When CaMgAu5 [I-4m2, tetragonal] is calculated with DFT-r2SCAN, the reflectance (450 nm) is 55 %, the reflectance (550 nm) is 72 %, the reflectance (633 nm) is 70 % and the reflectance (650 nm) is 70 %.

When CaNi2Cu3 [P6/mmm] is calculated with DFT-r2SCAN, the reflectance (450 nm) is 58 %, the reflectance (550 nm) is 49 %, the reflectance (633 nm) is 57 % and the reflectance (650 nm) is 57 %.

When Y8Ge3Te5 [R-3m, rhombohedral] is calculated with r2SCAN+rVV10, the reflectance (450 nm) is 31 %, the reflectance (550 nm) is 34 %, the reflectance (633 nm) is 38 % and the reflectance (650 nm) is 38 %.

We ran DFT-r2SCAN on Pt5InSi [P4/mmm, tetragonal] and found that its reflectance (450 nm) is 60 %, its reflectance (550 nm) is 59 %, its reflectance (633 nm) is 59 % and its reflectance (650 nm) is 59 %.

When Ta4InSiC2 [P-6m2, hexagonal] is calculated with DFT-r2SCAN, the reflectance (450 nm) is 47 %, the reflectance (550 nm) is 50 %, the reflectance (633 nm) is 53 % and the reflectance (650 nm) is 53 %.

We ran DFT-r2SCAN on Y3Rh5B2 [P4/mbm, tetragonal] and found that its reflectance (450 nm) is 40 %, its reflectance (550 nm) is 50 %, its reflectance (633 nm) is 55 % and its reflectance (650 nm) is 55 %.

When HfTiRuRh [P4mm, tetragonal] is calculated with DFT-r2SCAN, the reflectance (450 nm) is 49 %, the reflectance (550 nm) is 47 %, the reflectance (633 nm) is 46 % and the reflectance (650 nm) is 46 %.

When Ca2ScPd2 [P4/mbm, tetragonal] is calculated with DFT-r2SCAN, the reflectance (450 nm) is 47 %, the reflectance (550 nm) is 49 %, the reflectance (633 nm) is 56 % and the reflectance (650 nm) is 57 %.

We ran DFT-r2SCAN on Ta2Mn3Ge [P63/mmc, hexagonal] and found that its reflectance (450 nm) is 54 %, its reflectance (550 nm) is 56 %, its reflectance (633 nm) is 56 % and its reflectance (650 nm) is 56 %.

We ran DFT-r2SCAN on BaPdSn [P21/c, monoclinic] and found that its reflectance (450 nm) is 43 %, its reflectance (550 nm) is 44 %, its reflectance (633 nm) is 51 % and its reflectance (650 nm) is 52 %.

When Sc2Ni2Pt [P4/mbm, tetragonal] is calculated with DFT-r2SCAN, the reflectance (450 nm) is 52 %, the reflectance (550 nm) is 58 %, the reflectance (633 nm) is 62 % and the reflectance (650 nm) is 62 %.

We ran DFT-r2SCAN on Ti2Pd3Ag [P4/mmm, tetragonal] and found that its reflectance (450 nm) is 41 %, its reflectance (550 nm) is 44 %, its reflectance (633 nm) is 47 % and its reflectance (650 nm) is 49 %.